Calculated properties

Crystal; Symmetry; Method; Remark; Result
Ga4Hf3O12; R3, no. 146; r2SCAN meta-GGA; -; "cell volume V (hexagonal axes) 610.5 Å³; number of formula units Z 3; volume per atom 10.71 Å³"
LiScTe2; Pnnm, no. 58; r2SCAN meta-GGA; -; "cell volume V 205.5 Å³; number of atoms in the cell 8; volume per atom 25.69 Å³"
AgCu3; P-6m2, no. 187; r2SCAN meta-GGA; -; "cell volume V 52.39 Å³; number of atoms in the cell 4"
AgP3Ru2; Pnma, no. 62; r2SCAN+rVV10; -; cell volume V (24 atoms) 358.1 Å³
Br12Pb3Rb4Sn; I4/m, no. 87; GGA-PBEsol; -; "cell volume V 1505 Å³; number of formula units Z 2; volume per atom 37.62 Å³"
CN2Nb2Ta; P3m1, no. 156; GGA-PBE; -; "cell volume V (6 atoms) 66.55 Å³; volume per atom 11.09 Å³"
AuCoP; P4/nmm, no. 129; DFT-LDA; -; cell volume V (Z = 2) 79.59 Å³
Be3Fe2Zn; P6_3/mmc, no. 194; GGA-PBE; -; cell volume V (12 atoms) 116.8 Å³
N3Nb2Zr; P-3m1, no. 164; MACE-MPA-0 (machine-learned potential); -; cell volume V (6 atoms) 68.50 Å³
AgCu2PTe4; I-42m, no. 121; r2SCAN meta-GGA; -; "cell volume V (Z = 2) 432.8 Å³; volume per atom 27.05 Å³"
CN3Zr4; P-3m1, no. 164; PET-OMat-S (machine-learned potential); -; cell volume V (Z = 1) 99.15 Å³
Al5Cu3Ni2; P4/mmm, no. 123; SevenNet-0 (machine-learned potential); doubtful: it relaxed to a cell whose proportions differ from the given one's by over 8%; "cell volume V 129.2 Å³; number of formula units Z 1"
Sc2B2O; R-3m; r2SCAN meta-GGA; -; "cell volume V (hexagonal axes) 156.2 Å³; number of atoms in the cell 15"
Bi2SnTe4; R-3m; r2SCAN+rVV10; -; "cell volume V (hexagonal axes) 715.9 Å³; number of atoms in the cell 21"
AuBi; P2_1/m, no. 11; GGA-PBEsol; -; "cell volume V (4 atoms) 94.44 Å³; volume per atom 23.61 Å³"
B3CoNi2; Cmcm, no. 63; BLYP; -; "cell volume V 200.9 Å³; number of formula units Z 4"
monoclinic gallium sesquisulfide; -; DFT-LDA; -; "cell volume V (Z = 4) 408.0 Å³; volume per atom 20.40 Å³"
AgCuSn; F-43m, no. 216; GGA-PBE; -; "cell volume V 238.1 Å³; number of formula units Z 4"
Ga2GeSi2As2Se2; P21; r2SCANh; -; "cell volume V 414.7 Å³; number of formula units Z 2; volume per atom 23.04 Å³"
Al12Cu3Pt; Im-3m, no. 229; EAM (force field); -; cell volume V (32 atoms) 495.2 Å³
ULa2O6; P-3m1; SevenNet-0 (machine-learned potential); -; cell volume V (Z = 1) 132.8 Å³
GeMgSr; Pnma, no. 62; PET-OMAD-S (machine-learned potential); -; "cell volume V 301.4 Å³; number of formula units Z 4"
B2Fe3Ho; P6/mmm, no. 191; GGA-PBEsol; -; "cell volume V 63.97 Å³; number of atoms in the cell 6"
AlCu2GaTe4; Pc, no. 7; GGA-PBEsol; -; "cell volume V 429.4 Å³; number of atoms in the cell 16"